Task: estimate the PBEsol, harmonic result for Pt2Al3 (space group P-3m1).
Answer: PBEsol first phonon gap edge ratio (upper/lower, 1 if gapless) 1.06, E_ZPE from PBEsol phonons 39.0 meV atom⁻¹ and harmonic lattice entropy at 298 K from PBEsol phonons 147.0 J/(mol K)

Task: estimate the r²SCAN, quasi-harmonic to first order, at constant pressure, with the electrons' part, if any result for rock-salt LaS (space group Fm-3m).
Answer: heat capacity at constant pressure at room temperature (r2SCAN) 48.2 J/(mol K)
In the lab, it shows a heat capacity of 11.498 cal/(mol K) (298 K).

Q: What does a learned potential, quasi-harmonic to first order, at constant pressure, on a structure that the potential relaxed and DFT didn't give for CoNiAs2 (space group Pnnm)?
A: The heat capacity at constant pressure at 300 K by a learned potential is 94.4 J/(mol K).

Q: What does PBEsol, harmonic, at constant volume give for TlCuBe2Te4 (space group I-4, #82)?
A: The isochoric heat capacity at T = 298 K from harmonic lattice dynamics (DFT-PBEsol) is 180.8 J/(mol K).

Task: estimate the PBEsol+DMFT at 600 K with a fixed double counting result for ZrVSe4 (space group P2/m, #10) (double counting: fixed, kelvin: 600).
Answer: DMFT magnetic-ion character of the band-edge states (lesser of the two edge values, 0 if there is no gap or a broad band defines it) 0.0 % and electronic heat capacity coefficient by DMFT 27.6 mJ/(mol K²)

Q: What does DFT-PBEsol give for hcp Tc (space group P63/mmc)?
A: The orientation-averaged linear thermal expansion coefficient α_L(300 K) is 7.033 ppm/°C, the linear thermal expansion coefficient perpendicular to the c axis at room temperature is 7.402 ppm/°C, the linear expansion coefficient α_∥c at room temperature is 6.295 ppm/°C, the Grüneisen constant γ at room temperature is 2.415, the C_p(300 K) is 24.65 J/(mol K) and the S_298.15 is 32.55 J/(mol K).
As measured, Tc (P63/mmc) has a linear thermal expansion coefficient of 8.06 10⁻⁶/K (hcp), a linear thermal expansion coefficient of 7.06 10⁻⁶/K (hcp, along c) and a heat capacity of 23.8 J/(mol K) (hcp).

Task: estimate the r²SCAN+rVV10, harmonic result for Rb3BaSbTe (space group P-6m2, #187) (element: Ba).
Answer: r2SCAN first phonon gap ω_top/ω_bottom (no gap = 1) 1, phonon zero-point energy computed with the r2SCAN functional 13.0 meV atom⁻¹, vib. entropy (298 K, r2SCAN) 325.8 J/(mol K), Ba phonon band center from r2SCAN 69 1/cm, mean force constant of Ba (r2SCAN) 48 N/m and RMS displacement of Ba along one axis at 0 K (r2SCAN) 0.0499 Å

Q: What does DFT-PBEsol give for wurtzite zinc telluride (ZnTe) (space group P6_3mc, #186) (at 1.5 gigapascals)?
A: The S_298.15 is 81.20 J/(mol K).
In experiments on ZnTe (F-43m) at ambient pressure, the standard entropy is 78.2 J/(mol K) (298 K).

Task: estimate the r²SCAN+rVV10, harmonic, at constant volume result for potassium aurate (KAuO2) (space group Cmcm, #63).
Answer: harmonic phonon specific heat C_ph at 298 K using the r2SCAN functional 81.2 J/(mol K)

Q: What does DFT-PBEsol give for Ca3CdO4 (space group Pm-3m, #221)?
A: The orientation-averaged linear thermal expansion coefficient α_L(300 K) is 12.27 ppm/°C, the Grüneisen constant γ at room temperature is 1.693, the C_p(300 K) is 174.24 J/(mol K) and the S_298.15 is 178.00 J/(mol K).

Task: estimate the PBEsol, harmonic result for Sc2MgAl (space group Fm-3m, #225).
Answer: PBEsol first phonon gap edge ratio (upper/lower, 1 if gapless) 1.05, E_ZPE from PBEsol phonons 38.0 meV atom⁻¹, harmonic lattice entropy at 298 K from PBEsol phonons 113.2 J/(mol K) and isochoric heat capacity at T = 298 K from harmonic lattice dynamics (DFT-PBEsol) 91.2 J/(mol K)

Q: What does r²SCAN, harmonic give for LiPt2Be (space group Fm-3m)?
A: The r2SCAN first phonon gap ω_top/ω_bottom (no gap = 1) is 2.21, the phonon zero-point energy computed with the r2SCAN functional is 52.1 meV atom⁻¹ and the vib. entropy (298 K, r2SCAN) is 102.8 J/(mol K).

Task: estimate the PET-OMAD-S (machine-learned potential) result for MgLiBi (space group F-43m, #216).
Answer: lowest Γ-point phonon frequency excluding acoustic modes (imaginary reported as negative) 119.9 1/cm, orientation-averaged linear thermal expansion coefficient α_L(300 K) 37.81 ppm/°C, Grüneisen constant γ at room temperature 2.634, C_p(300 K) 74.34 J/(mol K) and S_298.15 110.73 J/(mol K)

Q: What does a learned potential, quasi-harmonic to first order, at constant pressure, on a structure that the potential relaxed and DFT didn't give for LiY2Pd2 (space group P4/mbm, #127)?
A: The heat capacity at constant pressure at 300 K by a learned potential is 120.5 J/(mol K).

Task: estimate the PBEsol+DMFT at 600 K result for NiSBr (space group Pmmn, #59).
Answer: DMFT magnetic-ion character of the band-edge states (lesser of the two edge values, 0 if there is no gap or a broad band defines it) 0.0 % and electronic heat capacity coefficient by DMFT 5.1 mJ/(mol K²)

Task: estimate the r²SCAN, quasi-harmonic to first order, at constant pressure, with the electrons' part, if any result for LiNi2Ga3 (space group P-3m1).
Answer: heat capacity at constant pressure at room temperature (r2SCAN) 142.8 J/(mol K)